{"compound": "lead hexafluorozirconate", "space_group": "Cmme", "method": "DFT (r2SCAN)", "conventional cell volume [Å³]": 451.5, "number of formula units Z": 4, "volume per atom [Å³]": 14.11}
{"compound": "GeSnO4", "space_group": "C2", "method": "DFT (PBEsol)", "conventional cell volume [Å³]": 446.7, "number of formula units Z": 4, "volume per atom [Å³]": 18.61}
{"compound": "LaIrRhPt3", "space_group": "Imma", "method": "SevenNet-l3i5 (machine-learned potential)", "unit cell volume (24 atoms) [Å³]": 448.4}
{"compound": "PtZn3", "space_group": "P63/mmc", "method": "DFT (r2SCAN)", "volume of the unit cell [Å³]": 111.9, "number of atoms in the cell": 8, "volume per atom [Å³]": 13.99}
{"compound": "mercuric hydride", "space_group": "P42/mnm", "method": "DFT (LDA)", "unit cell volume (6 atoms) [Å³]": 80.34}
{"compound": "Ca2Mg2P3", "space_group": "C2/m", "method": "DFT (r2SCAN)", "cell volume V (28 atoms) [Å³]": 608.2, "volume per atom [Å³]": 21.72}
{"compound": "BaMg3Ga", "space_group": "I4mm", "method": "DFT (r2SCAN)", "conventional cell volume (10 atoms) [Å³]": 287.2}
{"compound": "Ti8Co3Al4", "space_group": "P-4m2", "method": "DFT (r2SCAN)", "volume of the unit cell [Å³]": 231.4, "number of atoms in the cell": 15}